{"formula": "Ga2 H8 K1 Li1", "sg": "#148", "xc": "r²SCAN", "quadrupole coupling size (Li) [MHz]": 0.010, "highest NQR line (Li) [MHz]": 0.005, "field gradient Vzz (Ga) [×10²¹ V/m²]": 1.15, "field gradient's asymmetry (Ga)": 0.00, "quadrupole coupling size (Ga) [MHz]": 4.76, "highest NQR line (Ga) [MHz]": 2.38}
{"formula": "Ca2 S3 Sr1", "sg": "#71", "xc": "r²SCAN", "quadrupole coupling size (Ca) [MHz]": 0.579, "highest NQR line (Ca) [MHz]": 0.121}